Simulation summary

Formula, Space group, System, Functional, Result
tetragonal YSc2Zn2, P4/mbm, -, r2SCAN, ε_1 at 633 nm -6.1; imaginary part of the dielectric function at 633 nm 10
hexagonal NiAu2Tl3Bi3, P-62m, -, r2SCAN, density 12.41 g/cc; E_hull (compound itself excluded from the hull) 53 meV per atom; E_coh per atom 2.72 eV per atom; density of states at the Fermi level 0.26 per eV per atom
tetragonal Al4C2SeS, I-4, "point defect Co_Al, in the growth limit that most favours this defect", r2SCAN with HSE06 band edges, formation energy in the +2 charge state with the Fermi level at the valence band maximum 2.16 eV; formation energy in the +1 charge state with the Fermi level at the valence band maximum 2.38 eV; formation energy in the 0 charge state with the Fermi level at the valence band maximum 3.04 eV; formation energy in the -1 charge state with the Fermi level at the valence band maximum 4.67 eV; formation energy in the -2 charge state with the Fermi level at the valence band maximum 7.76 eV
tetragonal WCo2Ni, P4/mmm, -, r2SCAN, mean atomic volume 12 Å3/atom
monoclinic Nd2CoMnO6, P2_1/c, calculated at 300 K, r2SCAN+U, frequency at which the normalised accumulated lattice thermal conductivity reaches 50% 55 cm⁻¹; frequency at which the normalised accumulated lattice thermal conductivity reaches 90% 188 cm⁻¹
rhombohedral Ba3Mo2O9, R-3c, -, r2SCAN, high-frequency dielectric constant ε_∞ 4.13; ionic dielectric constant 13.5; refraction index 2.03; birefringence 0.015; reflectance in the transparent region below the gap 0.116; high-frequency polarizability α_∞ 25.2 Å³ per formula unit
hexagonal Y3RhAl3Sn2, P-62m, -, r2SCAN, "number of 4d electrons per yttrium atom in filled states 2.1; yttrium 4d band centre (filled states only, Fermi level at zero) -2.50 eV; number of 4d electrons per rhodium atom in filled states 8.4; rhodium 4d band centre (filled states only, Fermi level at zero) -2.95 eV; number of 3p electrons per aluminum atom in filled states 2.2; aluminum 3p band centre (filled states only, Fermi level at zero) -3.41 eV"
tetragonal CaPdGaGe2, I4mm, -, r2SCAN, modulus of the palladium nuclear quadrupole coupling e²Qq/h 27.5 MHz; highest Pd NQR frequency 8.24 MHz; EFG tensor eigenvalue V_zz for Ga -5.93 ×10²¹ V/m²; electric field gradient asymmetry η at the gallium nucleus 0.00; modulus of the gallium nuclear quadrupole coupling e²Qq/h 24.5 MHz; highest Ga NQR frequency 12.3 MHz
rhombohedral Li3Cr4O8, R-3m, -, r2SCAN+U shifted to the HSE06 gap, calculated E_onset − E_g 0.05 eV; optical absorption edge at 10 μm⁻¹ (direct transitions only) 2.13 eV; maximum theoretical PV efficiency for a 0.5-micrometer-thick absorber (direct absorption only) 20.0 %
SrPd, Pm-3m, -, r2SCAN, mean atomic volume 25 Å3/atom
tetragonal MgCu2Zn4, I4/mmm, -, r2SCAN, energy width ΔE of the hyperbolic window 0.00 eV; mean imaginary dielectric constant ε₂ due to interband transitions at wavelengths of 800 to 2500 nm 39
YIn3S6, P21/m, "S on In's site, site 2e at 0.6 0.25 0.17", HSE06, transition level ε(3+/+) measured from the VBM 0.59 eV; transition level ε(3+/+) measured down from the CBM 1.39 eV; transition level ε(+/-) measured from the VBM 0.81 eV; transition level ε(+/-) measured down from the CBM 1.16 eV